DFT results

- cubic Ru4InSb12 (ruthenium indium antimonide) (Im-3): DFT-r2SCAN density of states at the Fermi energy 0.91 per eV per atom